When Sc6TeSe2S3 [#12] is calculated with r2SCAN, the E_f is -1.87 eV per atom.
When LiCuO2 [#14] is calculated with r2SCAN+U+rVV10, harmonic, the average vibrational frequency from r2SCAN with a Hubbard U correction is 376 1/cm, the upper limit of the r²SCAN+U phonon spectrum is 704 1/cm, the r2SCAN+U ZPE is 70.0 meV per atom and the r2SCAN+U+vdW harmonic vibrational specific heat per unit volume at T = 298 K is 3.54 MJ/(m³·K).